First-principles data

* Hf4TiS2Se8 (P3m1): r2SCAN+D3(BJ) unit cell volume 359.7 Å³, number of formula units Z 1
* 2H-CuO2Y (P6_3/mmc, no. 194): PET-OMat-S+D3(BJ) (machine-learned potential) volume of the unit cell 121.8 Å³, number of atoms in the cell 8